DFT results

orthorhombic Cu₈Mn₅Sb (Cmmm) by r²SCAN+rVV10 -> unit-cell volume 374.1 Å³, number of formula units Z 2